Calculated properties

Cs3La2NpSe6 (space group C2/m) by r²SCAN+rVV10 → magnetic moment 0.00 μB per formula unit
MoO (molybdenum(II) oxide) (space group P4<sub>1</sub>) by r2SCAN → magnetic moment 0.00 μB per formula unit
GdCuPt6O8 (space group Pm-3) by PBE+U (remark: another spin order may be lower) → magnetic moment 6.98 μB per formula unit
CrMo<sub>3</sub> (space group Pm-3n) by r2SCAN → magnetic moment 0.00 μB per formula unit
Co12NiPd3 (space group P-6m2) by HSE06 (remark: doubtful: the cells may be in different spin or electronic states, so their differences needn't come from the stated change; another spin order may be lower) → magnetic moment 23.61 μB per formula unit
Th<sub>2</sub>CN<sub>4</sub> (space group P-3m1) by r2SCAN → magnetic moment 0.00 μB per formula unit
SrLa2NiO5 (space group I4/mcm) by r2SCAN (remark: another spin order may be lower) → magnetic moment 2.00 μB per formula unit
WVCoN<sub>4</sub> (space group C222<sub>1</sub>) by r2SCAN (remark: the magnetic order is undecided) → magnetic moment 2.00 μB per formula unit
Hf<sub>4</sub>Li<sub>3</sub>As<sub>5</sub> (space group P-3m1) by r2SCAN → magnetic moment 0.00 μB per formula unit
Fe<sub>3</sub>Mn<sub>3</sub>MgP<sub>4</sub> (space group P-6m2) by r2SCAN → magnetic moment 0.00 μB per formula unit
CoPt<sub>2</sub>Fe (space group Pmmm) by HSE06 (remark: another spin order may be lower) → magnetic moment 6.55 μB per formula unit
SrBaSbO<sub>4</sub> (space group P1) by r²SCAN+rVV10 → magnetic moment 0.00 μB per formula unit
Ba2YGaTe5 (space group Cmc21) by r²SCAN+rVV10 → magnetic moment 0.00 μB per formula unit
V<sub>2</sub>F<sub>5</sub> (space group C2) by r²SCAN+U (remark: the magnetic order is undecided) → magnetic moment 5.00 μB per formula unit
ZrHf<sub>2</sub>Ge<sub>3</sub> (space group Pnma) by r2SCAN → magnetic moment 0.00 μB per formula unit
CeKGeSe<sub>4</sub> (space group P2<sub>1</sub>) by r²SCAN+rVV10 → magnetic moment 1.00 μB per formula unit
Mo<sub>2</sub>ScN<sub>3</sub> (space group P3<sub>1</sub>) by r2SCAN → magnetic moment 0.00 μB per formula unit
La<sub>3</sub>O<sub>7</sub> (space group C2/m) by r2SCAN → magnetic moment 0.00 μB per formula unit
MnCu2P2 (space group P-4m2) by PBE → magnetic moment 0.00 μB per formula unit
Al(OH)F2 (space group C2/m) by r2SCAN → magnetic moment 0.00 μB per formula unit
CoYF<sub>6</sub> (space group R-3) by WC (remark: another spin order may be lower) → magnetic moment 4.0 μB per formula unit
Ba<sub>2</sub>TlO<sub>3</sub>F (space group I4mm) by r²SCAN+rVV10 → magnetic moment 0.00 μB per formula unit
CoRhMn<sub>2</sub> (space group Fm-3m) by PBE (remark: another spin order may be lower) → magnetic moment 8.05 μB per formula unit
Mn<sub>3</sub>GaN (manganese gallium nitride) (space group P4/mmm) by MS1 (remark: not the ground state) → magnetic moment 0.00 μB per formula unit
Al<sub>5</sub>Ba<sub>3</sub> (space group P6<sub>3</sub>/mmc) by r2SCAN → magnetic moment 0.00 μB per formula unit
SnVO3F (space group P21) by r²SCAN+rVV10 → magnetic moment 0.00 μB per formula unit
Al<sub>25</sub>Y<sub>2</sub>N<sub>27</sub> (space group I-4m2) by r2SCAN → magnetic moment 0.00 μB per formula unit
MnSrSb<sub>2</sub> (space group P4/nmm) by TPSS → magnetic moment 0.00 μB per formula unit
Cr<sub>2</sub>MgO<sub>5</sub> (space group Cmcm) by PBEsol+U (remark: another spin order may be lower) → magnetic moment 4.0 μB per formula unit
Fe<sub>2</sub>Hf (space group Fd-3m) by LDA → magnetic moment 2.79 μB per formula unit
NaNbO<sub>3</sub> (sodium metaniobate) (space group I-42d) by r2SCAN → magnetic moment 0.00 μB per formula unit
NiSnCl6 (space group R3) by rev-vdW-DF2 (remark: another spin order may be lower) → magnetic moment 2.0 μB per formula unit